DFT results

[r2SCAN with HSE06 band edges] fergusonite holmium tantalate in C2/c, tantalum antisite on the holmium site (TaHo) (remark: further charges may be stable; 4f levels left out): (+/2+) double donor level above the valence band = 3.97 eV, (+/2+) double donor level below the conduction band = 1.75 eV, (0/+) donor level above the valence band = 4.90 eV, (0/+) donor level below the conduction band = 0.81 eV, (−/0) acceptor level above the valence band = 5.18 eV, (−/0) acceptor level below the conduction band = 0.54 eV
[r2SCAN] CePtSn in P-62m: Drude plasma frequency = 2.03 eV, RMS Fermi velocity = 3.64 ×10⁵ m/s, product of resistivity and mean free path = 46.4 ×10⁻¹⁶ Ω m², ω_p,min = 1.55 eV, maximum Drude plasma frequency = 2.75 eV, best-axis ρλ = 25.0 ×10⁻¹⁶ Ω m²
[r2SCAN+rVV10] ordered Hg0.5Cd0.5Te in P-4m2, (100) facet, terminated by a half layer of HgTe, with CdTe beneath, from the bulk band edges: surface ionization potential (IP) = 5.31 eV
[r2SCAN+rVV10] Sr7SnP6 in Ibam: G = 20.0 GPa, Young's modulus E = 51.8 GPa, transverse contraction ratio = 0.29, ρ_calc = 3.48 g/cm3, bulk modulus = 41.4 GPa, universal elastic anisotropy index = 0.15
[r2SCAN] Y2CoIrSi4 in Amm2: EFG tensor eigenvalue V_zz for Co = 1.27 ×10²¹ V/m², asymmetry parameter of the electric field gradient at Co = 0.94, Co quadrupolar coupling magnitude = 12.9 MHz, highest Co NQR frequency = 2.51 MHz
[r2SCAN+U] MgZn2Cr3O8 in R-3m: Im ε_inter at ħω = 3 eV = 0.34, Im ε_inter at ħω = 5 eV = 2.6
[r2SCAN+U] Ca3Co2O5 in Pmn2_1: ρ_calc = 4.06 g/cm3, ΔE vs. competing phases = 23 meV/atom
[r2SCAN] AgAlSiS4 in I-4: energy above the hull (EAH) = 7 meV/atom, cohesive energy = 4.12 eV/atom, ρ_calc = 3.12 g/cm3
[SevenNet-l3i5 (machine-learned potential)] SnAsSe2 in P2_1/m (remark: without LO-TO splitting): highest phonon wavenumber at q = 0 (without LO–TO splitting) = 249 1/cm
[r2SCAN+rVV10] Cs2GeB4S9 in C2: 5p orbital population per Cs atom (occupied states) = 6.0, centroid of the occupied Cs 5p PDOS (E_VBM = 0) = -7.83 eV, 4s orbital population per Ge atom (occupied states) = 1.2, centroid of the occupied Ge 4s PDOS (E_VBM = 0) = -10.15 eV, 4p orbital population per Ge atom (occupied states) = 2.2, 2p orbital population per B atom (occupied states) = 2.3
[r2SCAN] CuGaTeS in Cc, (20-1) surface: specific surface energy = 0.41 J/m^2
[r2SCAN] LaNi9Ge4 in I4/mcm: R(450 nm) = 44 %, R(550 nm) = 51 %, R(633 nm) = 54 %, R(650 nm) = 54 %
[r2SCAN+U] Sr2TiTaO6 in P4/mmm: nearest-neighbour bond length d(Ta–O) = 1.97 Å, nearest-neighbour bond length d(Ti–O) = 1.99 Å, nearest-neighbour bond length d(Sr–O) = 2.71 Å
[r2SCAN] Ca8P5Br in I-4: second-order elastic constant C11 = 98.5 GPa, second-order elastic constant C12 = 21.5 GPa, second-order elastic constant C13 = 20.8 GPa, second-order elastic constant C33 = 105 GPa, second-order elastic constant C44 = 26.9 GPa, second-order elastic constant C66 = 22.8 GPa
[r2SCAN+rVV10] In3Se4 in R-3m, (0001) surface, ending in Se over In: energy per unit area to cleave the crystal = 17.6 meV Å⁻², average surface stress (f_xx + f_yy)/2 (positive in tension) = 0.2 N/m
[r2SCAN+U] Li5Ni4FeO10 in C2/m: energy above the hull (EAH) = 17 meV/atom, ρ_calc = 4.73 g/cm3
[r2SCAN] C15 NaPt2 in Fd-3m: lightness in the CIE L*a*b* color space = 89, CIELAB a* = -2, CIELAB b* (+ yellow, − blue) = 7, C* = 8
[r2SCAN+D4] SiTeSe in P2_1/c: V/N = 31.2 Å3/atom
[MACE-MPA-0 (machine-learned potential)] Pb4PtS4Se in R-3m: lowest Γ-point phonon frequency excluding acoustic modes (imaginary reported as negative) = -45.12 1/cm
[r2SCAN] Mg5AgIn4 in P4/mmm: EFG tensor eigenvalue V_zz for Ag = 2.79 ×10²¹ V/m², asymmetry parameter of the electric field gradient at Ag = 0.00
[HSE06] ordered Ba0.5Ca0.5Te in R3m: computed smallest valence-to-conduction band separation at the same k-point = 2.80 eV, computed SOC-corrected band gap = 2.08 eV, computed E_g^dir (with SOC) = 2.61 eV
[Boltzmann equation in r2SCAN+U, with Ba's mass set to 87.6] Ba2Cu(AsO4)2 in C2/m, temperature: 300, mass of: Ba, mass: 87.6: r2SCAN+U BTE mode-averaged phonon linewidth normalized by frequency at 300 K with mass substitution on one element = 3.00 %, off-diagonal fraction of the phonon thermal conductivity at 300 K in an r2SCAN+U BTE calculation with the mass of one atomic species changed = 10.00 %, four-phonon scattering fraction for heat-carrying phonons at 300 K (BTE, r2SCAN+U, one element's mass changed) = 20.0 %, phonon mean free path at 50% cumulative lattice thermal conductivity at 300 K (BTE, r2SCAN+U, one element's mass changed) = 13.2 nm
[r2SCAN+rVV10] SbTeSe in C2/m: EFG tensor eigenvalue V_zz for Se = 24.2 ×10²¹ V/m², asymmetry parameter of the electric field gradient at Se = 0.08
[r2SCAN+rVV10 with HSE06 band edges] Ag(111)/1L-MoTe2 (remark: this method failed a lab check: a barrier's change between two contacts, against spectra): n-type Schottky barrier height = 0.431 eV, p-type Schottky barrier height = 0.945 eV